Simulation summary

| formula | symmetry | method | result |
|---|---|---|---|
| BrGeI | F-43m | r2SCAN+rVV10 | unit-cell volume 1585 Å³; number of formula units Z 16 |
| Ba$_3$O$_9$TiWZn | P6$_3$mc | HSE06 hybrid DFT | conventional cell volume 414.6 Å³; number of formula units Z 2 |